First-principles data

Co2TaS3 (cobalt tantalum sulfide) [P21/m, no. 11] | r2SCAN+rVV10 | convex hull distance ΔE_hull: 173 meV/atom | energy of cohesion: 5.24 eV/atom | Fermi-level density of states: 0.03 per eV per atom | bare linear specific-heat coefficient γb: 0.42 mJ/(mol K²) | density ρ: 6.25 g/cc | formation enthalpy with spin-orbit coupling: -0.648 eV/atom
La2Pd9Al16 [Immm] | r2SCAN | convex hull distance ΔE_hull: 0.0 meV/atom | energy of cohesion: 4.59 eV/atom | Fermi-level density of states: 0.26 per eV per atom | bare linear specific-heat coefficient γb: 16.5 mJ/(mol K²) | density ρ: 6.08 g/cc